DFT (PBEsol) run on SrGa2Se2Te2 (Cccm) finished: lowest optical phonon at the zone centre (negative if imaginary) = 35.87 cm⁻¹
r2SCAN meta-GGA run on MgCd2S3 (Cmc21), (310) surface, ending in MgCd2S3 over MgCd2S3 finished: outer atoms move out from slab middle (S) = 0.14 Å, outer atoms move out from slab middle (Cd) = -0.55 Å, outer atoms move out from slab middle (Mg) = -0.49 Å
r2SCAN meta-GGA run on BaCu4As2 (Cmmm), +1.2% biaxial strain in the (100) plane finished: lattice constant a = 4.056 Å, lattice constant b = 15.52 Å, lattice constant c = 4.174 Å, density = 6.843 g/cm³, mean distance to the nearest neighbour = 2.558 Å, shortest distance from Ba to its first shell of neighbours = 3.460 Å
r²SCAN with HSE06 band edges run on Ba4La3F17 (P1), antisite barium on the lanthanum sublattice (Ba_{La}), on the 1a site, fractional coordinates 0.34, 0.21, 0.91 (remark: further charges may be stable; Its formation energy is below zero at every Fermi level, so either the crystal takes up this defect in bulk, or a competing phase that would limit it isn't listed) finished: emission width at 300 K (electron capture at charge 0) = 0.97 eV
r²SCAN shifted to the HSE06 gap run on YCuO3 (Pnma) finished: calculated onset above band gap = 0.20 eV, onset of direct absorption at 10 per μm = 2.02 eV, direct absorption at 589 nm = 14 per μm, efficiency of an ideal solar cell 0.5 μm thick by direct absorption = 24.0 %
r²SCAN+U run on FeV4O12 (P1) finished: electron density of states mass = 18 m_e, effective density of conduction states at 300 K = 2e+21 per cm³, distance to the next conduction band of its spin = 1.16 eV, hole mass = 6.3 m_e, hole density of states mass = 7.1 m_e, effective density of valence states at 300 K = 4.8e+20 per cm³
r2SCAN meta-GGA run on Mg2CdHg4S7 (R3m) finished: mean electron mass = 0.09 electron masses
r2SCAN meta-GGA run on SrIrPtGa2 (P4/nmm) finished: states at the Fermi level = 0.39 per eV per atom
r2SCAN meta-GGA run on Ba3Bi2InO9 (P-3m1) finished: wavelength (dip in reflectance) = 620 nm, reflectance (dip in reflectance) = 10 %
r2SCAN meta-GGA run on Zr4Co3Cu (Pmm2) finished: field gradient Vzz (Cu) = 4.98 ×10²¹ V/m², field gradient's asymmetry (Cu) = 0.40, quadrupole coupling size (Cu) = 26.5 MHz, highest NQR line (Cu) = 13.6 MHz
r2SCAN meta-GGA run on HfPd2Au4 (C2/m) finished: field gradient Vzz (Hf) = -4.76 ×10²¹ V/m², quadrupole coupling size (Hf) = 388 MHz, highest NQR line (Hf) = 74.6 MHz, field gradient Vzz (Pd) = -5.67 ×10²¹ V/m², field gradient's asymmetry (Pd) = 0.15
r2SCAN meta-GGA run on SrCaAu2 (Amm2) finished: states at Fermi level with spin-orbit coupling = 0.67 per eV per atom
r²SCAN with HSE06 band edges run on wurtzite-derived MgGeN2, antisite germanium on the nitrogen sublattice (Ge_{N}), 4a site, fractional coordinates 0.1, 0.14, 0.41, growth limit where the defect forms most readily (remark: further charges may be stable) finished: formation energy with Fermi level at valence band top (charge +2) = 2.04 eV, formation energy with Fermi level at valence band top (charge +1) = 3.07 eV, formation energy with Fermi level at valence band top (charge 0) = 4.60 eV, formation energy with Fermi level at valence band top (charge -1) = 7.44 eV
r2SCAN meta-GGA run on RbWF6 (R-3), at the lattice parameters of RbCrF6 (remark: without LO-TO splitting) finished: top optical phonon = 694 cm⁻¹
r²SCAN+U run on CaCu(AsO4)(OH) (P212121) finished: calculated least direct gap = 2.45 eV
r2SCAN meta-GGA run on SmAu2In (Fm-3m) finished: interband ε2 (3 eV) = 7.2, interband ε2 (5 eV) = 6.5
r2SCAN meta-GGA run on Sc2MgN (Cmcm) finished: density = 3.07 g/cm³
r²SCAN+rVV10 run on C24H16HgMn2N4S6Sb2 (P-1) finished: mean spins with what they induce (Mn) = 5 μB
r2SCAN meta-GGA run on (10-12) Y5Ir3 surface (P63/mcm), Ir-terminated, with Y beneath finished: work function = 3.07 eV
r²SCAN+rVV10 run on BaSrMnTe3 (Cmcm) finished: energy above hull = 28 meV/atom, cohesive energy = 4.08 eV/atom, density = 5.16 g/cm³, formation energy with spin-orbit coupling = -1.548 eV/atom
r2SCAN meta-GGA run on Y2Rh4IrB4 (Fmmm) finished: states at Fermi level with spin-orbit coupling = 0.30 per eV per atom, cohesive energy with spin-orbit coupling = 6.29 eV/atom
GFN1-xTB (tight binding) run on W2Mo2S7Se (P3m1), (0001) plane strained biaxially by +1.5%, remaining dimensions unchanged (remark: doubtful: it relaxed to a cell whose proportions differ from the given one's by over 8%; without LO-TO splitting) finished: top optical phonon = 433 cm⁻¹
r²SCAN shifted to the HSE06 gap run on K4Zn2SnSi (Amm2) finished: refractive index at 589 nm (along a) = 5.11, refractive index at 589 nm (along b) = 3.39, refractive index at 589 nm (along c) = 4.62
r2SCAN meta-GGA run on (110) Zn2PN3 surface (Cmc21), terminated by half a layer of Zn, with N beneath finished: filled surface states above valence top = 0.25 eV, empty surface states below conduction bottom = 0.60 eV, tensile surface stress averaged over directions = 0.0 N/m